Computed values

a-Al20.2Hf16.5O63.3 / r2SCAN with HSE06's shift (remark: a learned potential made the glass) / calculated Tauc bandgap Eg 5.801 eV / refractive index at a wavelength of 633 nm 1.888
a-Si20.6Ca19O60.3 / r2SCAN with HSE06's shift (remark: a learned potential made the glass) / calculated Tauc bandgap Eg 6.326 eV / refractive index at a wavelength of 633 nm 1.633
a-Al28.1Hf9.9O62 / r2SCAN with HSE06's shift (remark: a learned potential made the glass) / calculated Tauc bandgap Eg 5.864 eV / refractive index at a wavelength of 633 nm 1.802
a-Ta12.7La8.5Zr7.2Hf4.2O67.4 / r2SCAN with HSE06's shift (remark: a learned potential made the glass) / calculated Tauc bandgap Eg 5.072 eV / refractive index at a wavelength of 633 nm 2.090
amorphous Sb34Ge19Se24Te23 / r2SCAN with HSE06's shift (remark: a learned potential made the glass; this method failed a lab check: Tauc gap, between like materials) / calculated Tauc bandgap Eg 0.666 eV
a-Si–B–Zr–O–N (25 at.% Si, 6.8 at.% B, 3.9 at.% Zr, 56.5 at.% O and 7.7 at.% N) / r2SCAN with HSE06's shift (remark: a learned potential made the glass) / calculated Tauc bandgap Eg 5.218 eV / refractive index at a wavelength of 633 nm 1.586
a-Zn14.5Ta11.3Ti10.5O63.7 / r2SCAN with HSE06's shift (remark: a learned potential made the glass) / calculated Tauc bandgap Eg 4.224 eV / refractive index at a wavelength of 633 nm 2.160
a-Si–Ca–B–O–N (23.1 at.% Si, 17 at.% Ca, 3.5 at.% B, 32.1 at.% O and 24.2 at.% N) / r2SCAN with HSE06's shift (remark: a learned potential made the glass) / calculated Tauc bandgap Eg 4.857 eV / refractive index at a wavelength of 633 nm 1.807
a-Si–Ca–O–N (34.3 at.% Si, 7.5 at.% Ca, 22.1 at.% O and 36.1 at.% N) / r2SCAN with HSE06's shift (remark: a learned potential made the glass) / calculated Tauc bandgap Eg 4.846 eV / refractive index at a wavelength of 633 nm 1.871
a-GeTeSe (atomic ratio Ge:Te:Se = 47:22:31) / r2SCAN with HSE06's shift (remark: a learned potential made the glass; this method failed a lab check: Tauc gap, between like materials) / calculated Tauc bandgap Eg 0.660 eV
a-Nb18.7Ti6.9Zr4.5O69.8 / r2SCAN with HSE06's shift (remark: a learned potential made the glass) / calculated Tauc bandgap Eg 4.135 eV / refractive index at a wavelength of 633 nm 2.225
a-La18.6Ti17.9O63.6 / r2SCAN with HSE06's shift (remark: a learned potential made the glass) / calculated Tauc bandgap Eg 4.588 eV / refractive index at a wavelength of 633 nm 2.146